Calculated properties

Formula & Symmetry & Functional & Result \\
\hline
ScIr2SiB & I4mm, tetragonal & r²SCAN & interband ε2 (0.5 eV) 13; interband ε2 (0.75 eV) 23; interband ε2 (1 eV) 29; interband ε2 (1.25 eV) 25; interband ε2 (1.5 eV) 8.0; interband ε2 (2 eV) 12 \\
TiCoAl & Pnma & r²SCAN & interband ε2 (0.5 eV) 62; interband ε2 (0.75 eV) 52; interband ε2 (1 eV) 41; interband ε2 (1.25 eV) 35; interband ε2 (1.5 eV) 37; interband ε2 (2 eV) 28 \\
Y2RuAu & P4/mmm, tetragonal & r²SCAN & interband ε2 (3 eV) 9.2; interband ε2 (5 eV) 7.4 \\
Pd6ZnSb & P4/mmm, tetragonal & r²SCAN & interband ε2 (0.5 eV) 46; interband ε2 (0.75 eV) 50; interband ε2 (1 eV) 44; interband ε2 (1.25 eV) 42; interband ε2 (1.5 eV) 39; interband ε2 (2 eV) 30 \\
LaAuAl6 & P4/mmm, tetragonal & r²SCAN & interband ε2 (3 eV) 24; interband ε2 (5 eV) 5.5 \\
PdIn6Sb2 & P-62m, hexagonal & r2SCAN+rVV10 & interband ε2 (0.5 eV) 95; interband ε2 (0.75 eV) 83; interband ε2 (1 eV) 81; interband ε2 (1.25 eV) 73; interband ε2 (1.5 eV) 48; interband ε2 (2 eV) 28 \\
LaY5In6 & Immm & r²SCAN & interband ε2 (3 eV) 11; interband ε2 (5 eV) 5.0 \\
ZrAl3-type MgPd3 & - & r²SCAN & interband ε2 (0.5 eV) 62; interband ε2 (0.75 eV) 56; interband ε2 (1 eV) 38; interband ε2 (1.25 eV) 34; interband ε2 (1.5 eV) 27; interband ε2 (2 eV) 19 \\
LaIr4In & F-43m, cubic & r²SCAN & interband ε2 (0.5 eV) 131; interband ε2 (0.75 eV) 54; interband ε2 (1 eV) 37; interband ε2 (1.25 eV) 31; interband ε2 (1.5 eV) 31; interband ε2 (2 eV) 40 \\
LaPdGa2 & Cmmm & r²SCAN & interband ε2 (3 eV) 8.3; interband ε2 (5 eV) 8.2 \\
Ca8Ag2Bi & C2/m & r²SCAN & interband ε2 (3 eV) 5.0; interband ε2 (5 eV) 2.7 \\
Y3Mg3Ag2Au & P-62m & r²SCAN & interband ε2 (0.5 eV) 96; interband ε2 (0.75 eV) 42; interband ε2 (1 eV) 26; interband ε2 (1.25 eV) 21; interband ε2 (1.5 eV) 24; interband ε2 (2 eV) 16 \\
Zr6Rh5Cu & Immm & r²SCAN & interband ε2 (3 eV) 9.9; interband ε2 (5 eV) 12 \\
LaSbTe & I4/mmm, tetragonal & r2SCAN+rVV10 & interband ε2 (3 eV) 10; interband ε2 (5 eV) 9.3 \\
TbWC2 & Pnma, orthorhombic & r²SCAN & interband ε2 (0.5 eV) 54; interband ε2 (0.75 eV) 38; interband ε2 (1 eV) 22; interband ε2 (1.25 eV) 12; interband ε2 (1.5 eV) 13; interband ε2 (2 eV) 18 \\
LaAu2Ga3 & P6/mmm, hexagonal & r²SCAN & interband ε2 (0.5 eV) 59; interband ε2 (0.75 eV) 38; interband ε2 (1 eV) 26; interband ε2 (1.25 eV) 24; interband ε2 (1.5 eV) 33; interband ε2 (2 eV) 19 \\
Ta2RuB2 & P4/mnc, tetragonal & r²SCAN & interband ε2 (0.5 eV) 64; interband ε2 (0.75 eV) 49; interband ε2 (1 eV) 41; interband ε2 (1.25 eV) 31; interband ε2 (1.5 eV) 23; interband ε2 (2 eV) 21 \\
Zr4N5 & I4/m, tetragonal & r²SCAN & interband ε2 (3 eV) 7.1; interband ε2 (5 eV) 6.5 \\
Sc4NIBr4 & C2/m & r2SCAN+rVV10 & interband ε2 (0.5 eV) 0.32; interband ε2 (0.75 eV) 4.9; interband ε2 (1 eV) 6.4; interband ε2 (1.25 eV) 8.5; interband ε2 (1.5 eV) 4.7; interband ε2 (2 eV) 7.8 \\
Fe3Ni2Pd & Cmmm, orthorhombic & r²SCAN & interband ε2 (3 eV) 16; interband ε2 (5 eV) 5.6 \\
LaRhPdSnAs & P4/nmm, tetragonal & r²SCAN & interband ε2 (0.5 eV) 50; interband ε2 (0.75 eV) 34; interband ε2 (1 eV) 23; interband ε2 (1.25 eV) 21; interband ε2 (1.5 eV) 16; interband ε2 (2 eV) 11 \\
Ag2Au3Ga2 & C2/m, monoclinic & r²SCAN & interband ε2 (3 eV) 7.9; interband ε2 (5 eV) 4.3 \\
SrAu & Cmcm, orthorhombic & r²SCAN & interband ε2 (3 eV) 6.8; interband ε2 (5 eV) 4.6 \\
skutterudite EuRu4P12 & - & r²SCAN & interband ε2 (0.5 eV) 21; interband ε2 (0.75 eV) 21; interband ε2 (1 eV) 13; interband ε2 (1.25 eV) 8.0; interband ε2 (1.5 eV) 6.5; interband ε2 (2 eV) 8.5 \\
Zr2TiZnN & P4/mmm, tetragonal & r²SCAN & interband ε2 (3 eV) 16; interband ε2 (5 eV) 6.4 \\
Y2PtSi & Amm2 & r²SCAN & interband ε2 (3 eV) 8.0; interband ε2 (5 eV) 9.4 \\
Ba3Pt7Ag2 & R-3m, rhombohedral & r²SCAN & interband ε2 (3 eV) 11; interband ε2 (5 eV) 6.1 \\
ZrNbFe4 & F-43m, cubic & r²SCAN & interband ε2 (0.5 eV) 42; interband ε2 (0.75 eV) 33; interband ε2 (1 eV) 39; interband ε2 (1.25 eV) 38; interband ε2 (1.5 eV) 34; interband ε2 (2 eV) 30 \\
CaRu4P3 & P4/mmm, tetragonal & r²SCAN & interband ε2 (3 eV) 12; interband ε2 (5 eV) 9.6 \\
Ca2PdPt3Sb4 & P-4m2 & r²SCAN & interband ε2 (0.5 eV) 63; interband ε2 (0.75 eV) 43; interband ε2 (1 eV) 27; interband ε2 (1.25 eV) 23; interband ε2 (1.5 eV) 19; interband ε2 (2 eV) 8.6 \\
Tb2Pd2Pb & P4/mbm & r²SCAN & interband ε2 (0.5 eV) 50; interband ε2 (0.75 eV) 48; interband ε2 (1 eV) 37; interband ε2 (1.25 eV) 22; interband ε2 (1.5 eV) 17; interband ε2 (2 eV) 17 \\
KCuZrTeS2 & Cmcm & r2SCAN+rVV10 & interband ε2 (3 eV) 5.2; interband ε2 (5 eV) 5.3 \\